First-principles data

We ran DFT (r2SCAN) on Hf2CS MAX phase (P63/mmc) and found that its unit-cell volume (Z = 2) is 118.9 Å³ and its volume per atom is 14.86 Å³. We ran DFT (PBE) on La2ZnO4 (Cmce) and found that its unit-cell volume is 404.0 Å³ and its number of formula units Z is 4. When TaPtGa (F-43m) is calculated with MS2, the unit-cell volume (Z = 4) is 214.9 Å³. We ran DFT (PBEsol) on LaCoPt (Imma) and found that its unit-cell volume is 242.8 Å³ and its number of atoms in the cell is 12. When Ba3ZrPb2O9 (P-3m1) is calculated with SevenNet-0+D3(BJ) (machine-learned potential), the unit-cell volume is 237.4 Å³ and the number of formula units Z is 1. We ran DFT (r2SCAN) on CdP$_{2}$H (P2/c) and found that its unit-cell volume (16 atoms) is 330.4 Å³ and its volume per atom is 20.65 Å³. We ran r²SCAN+D3(BJ)-ATM+SOC on stannite Ag$_{2}$ZnSiS$_{4}$ and found that its unit-cell volume (16 atoms) is 327.8 Å³. When TiRhPdGe (I$\bar{4}$m2) is calculated with DFT (r2SCAN), the unit-cell volume is 115.7 Å³, the number of formula units Z is 2 and the volume per atom is 14.46 Å³. We ran DFT (r2SCAN) on CaNbO$_{3}$ (Imma) and found that its unit-cell volume (20 atoms) is 246.9 Å³ and its volume per atom is 12.34 Å³. When D019 Mg$_{3}$Y is calculated with vdW-DF-cx, the unit-cell volume is 197.6 Å³ and the number of formula units Z is 2. When Cd2SnSiAsSb3 (P1) is calculated with DFT (LDA), the unit-cell volume is 236.1 Å³ and the number of formula units Z is 1. We ran DFT (PBEsol) on WRu4Al3 (Cmmm) and found that its unit-cell volume is 434.0 Å³ and its number of atoms in the cell is 32. When Zr$_{7}$Bi (Fm$\bar{3}$m) is calculated with DFT (r2SCAN), the unit-cell volume (32 atoms) is 739.5 Å³ and the volume per atom is 23.11 Å³. When (NH$_{4}$)$_{2}$Zn$_{5}$(HPO$_{3}$)$_{6}$·4H$_{2}$O (P$\bar{1}$) is calculated with r²SCAN+rVV10, the unit-cell volume is 588.2 Å³, the number of formula units Z is 1 and the volume per atom is 10.32 Å³. We ran MACE-MPA-0 (machine-learned potential) on Ti$_{4}$AuAsO$_{2}$ (P$\bar{6}$m2) (remark: doubtful: it relaxed to a cell whose proportions differ from the given one's by over 8%) and found that its unit-cell volume is 105.0 Å³ and its number of atoms in the cell is 8. When YBC (Cmcm) is calculated with DFT (r2SCAN), the unit-cell volume is 155.9 Å³ and the number of formula units Z is 4.